DFT results

- MnGa(110) deposited on cubic LaAlO₃(100): r2SCAN+rVV10 closest atomic contact across the interface 2.05 Å, interface dipole barrier 2.27 eV
- Pd₂Ge(10-11) deposited on AgScO₂(01-12): r2SCAN+rVV10 closest atomic contact across the interface 1.87 Å, interface dipole barrier 0.88 eV
- Nb₃Te₄(10-10) deposited on Ba₃W₂O₉(11-20): r2SCAN+rVV10 closest atomic contact across the interface 1.83 Å, interface dipole barrier 2.60 eV
- Si(100) deposited on Sr₂In₂O₅(100): r2SCAN+rVV10 closest atomic contact across the interface 1.64 Å, interface dipole barrier 0.53 eV
- LaMg₃(110) deposited on HgCdTe₂(112) [zincblende (110)]: r2SCAN+rVV10 closest atomic contact across the interface 2.80 Å, interface dipole barrier -0.61 eV
- P63/mmc C(0001) on F-43m SiC(110): r2SCAN+rVV10 closest atomic contact across the interface 3.30 Å, interface dipole barrier -0.76 eV
- PrCd(111) deposited on Nb₂O₅(100): r2SCAN+rVV10 closest atomic contact across the interface 2.33 Å, interface dipole barrier -2.30 eV
- MgAl₂O₄(100) deposited on Cu₂CdGeSe₄(001): r2SCAN+rVV10 closest atomic contact across the interface 1.89 Å
- Au(111) deposited on tetragonal HfO₂(001): r2SCAN+rVV10 closest atomic contact across the interface 2.36 Å, interface dipole barrier 0.157 eV
- Fm-3m Ag(111) on I-42d SiO2(101): r2SCAN+rVV10 closest atomic contact across the interface 2.27 Å
- Cu(110) deposited on IrAs₃(110): r2SCAN+rVV10 closest atomic contact across the interface 2.38 Å, interface dipole barrier -0.225 eV
- Fm-3m ScSb(100) on I41/a BaWO4(001): r2SCAN+rVV10 closest atomic contact across the interface 2.12 Å, interface dipole barrier 1.16 eV
- ScB₂(0001) deposited on 4H SiC(0001)A, coincidence cell 2: r2SCAN+rVV10 closest atomic contact across the interface 1.44 Å, interface dipole barrier -0.414 eV
- MgAl₂O₄(100) deposited on SiS₂(010): r2SCAN+rVV10 closest atomic contact across the interface 1.74 Å
- TaP(001) deposited on Ru(0001): r2SCAN+rVV10 closest atomic contact across the interface 2.59 Å
- Fd-3m ZnAl2O4(111) on P63/mmc LiNbO2(0001): r2SCAN+rVV10 closest atomic contact across the interface 1.78 Å
- Ti₂GaN(10-10) deposited on AgCoO₂(10-12): r2SCAN+rVV10 closest atomic contact across the interface 1.92 Å, interface dipole barrier -0.53 eV
- Al(100) deposited on Ba₂CaWO₆(110): r2SCAN+rVV10 closest atomic contact across the interface 1.73 Å, interface dipole barrier 2.67 eV
- Bi(0001) deposited on BeTe(110): r2SCAN+rVV10 closest atomic contact across the interface 2.97 Å, interface dipole barrier -0.10 eV
- Sn(110) deposited on Ta₅B₆(010): r2SCAN+rVV10 closest atomic contact across the interface 2.30 Å
- trigonal GeO₂(10-11) deposited on P₂O₅(100): r2SCAN+rVV10 closest atomic contact across the interface 1.55 Å
- YB₆(110) deposited on CuInS₂(110): r2SCAN+rVV10 closest atomic contact across the interface 1.85 Å, interface dipole barrier 0.607 eV
- Ia-3 In2O3(100) on P3221 SiO2(01-11): r2SCAN+rVV10 closest atomic contact across the interface 1.58 Å
- NbSe₂(0001) deposited on hexagonal CdS(10-10): r2SCAN+rVV10 closest atomic contact across the interface 2.87 Å, interface dipole barrier -0.0298 eV
- CoSi₂(111) deposited on HfS₂(0001): r2SCAN+rVV10 closest atomic contact across the interface 2.46 Å, interface dipole barrier -0.04 eV
- Pbcn Mo2C(010) on Fm-3m Li3Sb(111): r2SCAN+rVV10 closest atomic contact across the interface 2.02 Å
- SiO₂(100) (P4₁2₁2) deposited on CaSe(100): r2SCAN+rVV10 closest atomic contact across the interface 2.21 Å
- NiS(10-11) deposited on In(101): r2SCAN+rVV10 closest atomic contact across the interface 2.56 Å
- SiO₂(100) (P4₁2₁2) deposited on cubic HfO₂(110): r2SCAN+rVV10 closest atomic contact across the interface 1.62 Å
- P213 CoSi(110) on P4/nmm BaHBr(001), fit 2: r2SCAN+rVV10 closest atomic contact across the interface 2.75 Å, interface dipole barrier 0.441 eV
- Mg(0001) deposited on orthorhombic SrZrO₃(010), coincidence cell 4: r2SCAN+rVV10 closest atomic contact across the interface 2.03 Å, interface dipole barrier 1.62 eV
- P4/mbm YB4(110) on R-3m CdCl2(0001): r2SCAN+rVV10 closest atomic contact across the interface 2.75 Å, interface dipole barrier -1.21 eV